Lu24Cu23SbO72 (space group P-1) by r2SCAN+U (remark: the magnetic order is undecided) → magnetic moment 2.00 μB/formula unit
Ga₃SbP₂ (space group Imm2, No. 44) by DFT-HSE06 → magnetic moment 0.00 μB/formula unit